{"compound": "La₅Mg₂", "space_group": "C2/m", "method": "r2SCAN", "44 component of the elastic stiffness tensor in Voigt notation [GPa]": 28.9, "55 component of the elastic stiffness tensor in Voigt notation [GPa]": 17.4, "66 component of the elastic stiffness tensor in Voigt notation [GPa]": 26.1, "15 component of the elastic stiffness tensor in Voigt notation [GPa]": 7.5, "25 component of the elastic stiffness tensor in Voigt notation [GPa]": -0.2, "35 component of the elastic stiffness tensor in Voigt notation [GPa]": -7.5}
{"compound": "ordered Mg₀.₅Cd₀.₅SnP₂", "space_group": "I4̄", "method": "r2SCAN+rVV10 and r2SCAN", "16 component of the elastic stiffness tensor in Voigt notation [GPa]": -0.5}
{"compound": "HfSi on Si(111), with segregated Y", "method": "r2SCAN with HSE06 band edges", "remark": "this method failed its lab check", "n-type Schottky barrier [eV]": 0.32, "p-type Schottky barrier [eV]": 0.80}
{"compound": "TiFeSb", "space_group": "F-43m", "method": "r2SCAN", "max. atomic moment [Bohr magnetons]": 2.04, "magnetic polarization J [T]": 0.21, "absolute spin polarisation at the Fermi level [%]": 84}
{"compound": "MnPtCuZn", "space_group": "F4̄3m", "method": "r2SCAN", "shortest Mn–Cu distance [angstrom]": 2.61, "shortest Mn–Zn distance [angstrom]": 2.61, "shortest Pt–Cu distance [angstrom]": 2.61}
{"compound": "Ca2RhPtSn4", "space_group": "Amm2", "method": "r2SCAN", "partial DOS of Ca 3d states at EF per eV and Ca atom": 0.24, "partial DOS of Rh 4d states at EF per eV and Rh atom": 0.43, "partial DOS of Pt 5d states at EF per eV and Pt atom": 0.20, "partial DOS of Sn 5s states at EF per eV and Sn atom": 0.083, "partial DOS of Sn 5p states at EF per eV and Sn atom": 0.30}
{"compound": "VNi₆Ge₆", "space_group": "P6/mmm", "method": "r2SCAN", "total magnetic moment per atom [Bohr magnetons per atom]": 0.19}
{"compound": "Ca₂AgSi", "space_group": "P2₁/m", "method": "r2SCAN", "interband ε2 at 3 eV": 8.0, "interband ε2 at 5 eV": 4.9}
{"compound": "Ca7Sc16RhSe32", "space_group": "P-1", "method": "HSEsol", "calculated E_gap [eV]": 0.94}
{"compound": "Dy₃CuGeSe₇", "space_group": "P6₃", "method": "r2SCAN", "G-modulus [GPa]": 27.2, "modulus of elasticity [GPa]": 70.5, "Poisson coefficient": 0.29, "density [g/cm3]": 6.98, "inverse volume compressibility [GPa]": 53.7, "universal elastic anisotropy index": 1.2, "lab value": "density = 7.118 g/cm³ (hexagonal, single crystal, calculated from X-ray cell)"}
{"compound": "LaCuSi", "space_group": "I41md", "method": "r2SCAN", "remark": "metallic, and in good metals electrons carry most of the heat", "K/μ": 2.13, "longitudinal speed of sound [km/s]": 4.84, "S-wave velocity VS [km/s]": 2.60, "Debye-averaged speed of sound [km/s]": 2.90, "Debye characteristic temperature [K]": 311, "minimum lattice thermal conductivity [W/m·K]": 0.72}
{"compound": "HfNbV", "space_group": "Imma", "method": "r2SCAN + spin-orbit coupling", "orbital contribution to the V magnetic moment with spins oriented along the c axis [Bohr magnetons]": -0.040}
{"compound": "Ca₂RhPtZn", "space_group": "Imm2", "method": "r2SCAN", "11 component of the elastic stiffness tensor in Voigt notation [GPa]": 141, "12 component of the elastic stiffness tensor in Voigt notation [GPa]": 47.5, "13 component of the elastic stiffness tensor in Voigt notation [GPa]": 89.9, "22 component of the elastic stiffness tensor in Voigt notation [GPa]": 120, "23 component of the elastic stiffness tensor in Voigt notation [GPa]": 44.2, "33 component of the elastic stiffness tensor in Voigt notation [GPa]": 158}
{"compound": "Sr₂OsO₆", "space_group": "P3̄", "method": "LDA", "directionally averaged hole effective mass (harmonic mean) [m_e]": 1.642}
{"compound": "MgCd2Zn2Se5", "space_group": "I-4m2", "system": "on the lattice of MgHg2Zn2Se5", "method": "PET-MAD-S 1.6 (machine-learned potential)", "remark": "without LO-TO splitting", "ω_max(Γ) [cm^-1]": 318}
{"compound": "PbZrF₆", "space_group": "Fm3̄m", "method": "r2SCAN", "number of 6s electrons per lead atom in filled states": 1.9, "centre of gravity of the occupied Pb 6s states with respect to the top of the valence band [eV]": -3.80, "number of 6p electrons per lead atom in filled states": 0.5, "centre of gravity of the occupied Pb 6p states with respect to the top of the valence band [eV]": -3.48, "number of 4d electrons per zirconium atom in filled states": 1.5, "centre of gravity of the occupied Zr 4d states with respect to the top of the valence band [eV]": -3.41}
{"compound": "Cu₂Cr₃HfSe₈", "space_group": "R3̄m", "system": "at 300 K", "method": "r2SCAN", "median mean free path of heat-carrying phonons [nm]": 130, "median vg (heat carriers) [km/s]": 2.1, "median relaxation time of heat-carrying phonons [ps]": 49}
{"compound": "K2LiAg3V2O8", "space_group": "P-4", "system": "-2% biaxial strain in the (001) plane", "method": "GW (G0W0 from r2SCAN)", "calculated E_gap [eV]": 3.43}
{"compound": "Li₂B₆O₉F₂", "space_group": "Cc", "system": "Mg substituting for Li, site 4a at 0.08 0.25 0.17", "method": "HSE06", "ε(+/-) − Ev [eV]": 5.76, "Ec − ε(+/-) [eV]": 2.35, "ε(-/3-) − Ev [eV]": 7.36, "Ec − ε(-/3-) [eV]": 0.75}
{"compound": "LiScP2O7", "space_group": "P21", "system": "electrons", "method": "HSE06 + spin-orbit coupling", "Seebeck coefficient S at T = 900 K and doping concentration 1e+18 cm⁻³ [μV/K]": -795, "Seebeck coefficient S at T = 900 K and doping concentration 1e+19 cm⁻³ [μV/K]": -597, "Seebeck coefficient S at T = 900 K and doping concentration 1e+20 cm⁻³ [μV/K]": -399, "Seebeck coefficient S at T = 900 K and doping concentration 1e+21 cm⁻³ [μV/K]": -202}
{"compound": "2D heterostructure Mo₀.₂₅W₀.₇₅S₂/PtSTe", "method": "r2SCAN+rVV10", "interlayer binding energy [meV/Å²]": 16.2, "interlayer distance [angstrom]": 3.65, "interfacial dipole [eV]": 0.0958}
{"compound": "La₃MgN", "space_group": "Cmmm", "method": "r2SCAN+rVV10", "compression modulus [GPa]": 51}
{"compound": "wurtzite-stannite Cu₂HgGeS₄", "system": "La substituting for Hg, in the growth that favours it most", "method": "r2SCAN with HSE06 band edges", "defect formation energy E^f for a mid-gap Fermi level [eV]": 1.37}
{"compound": "Nb₃Sb on top of AlGaN₂(0001)", "method": "r2SCAN", "interfacial energy [J/m^2]": 0.89}